DFT results

| Crystal | Symmetry | Functional | Highest infrared-active longitudinal optical mode frequency [cm⁻¹] |
|---|---|---|---|
| InBiSe3 | No. 160 | r2SCAN and r2SCAN+rVV10 | 199 |
| GeAs4S8 | F-43m | DFT-r2SCAN | 388 |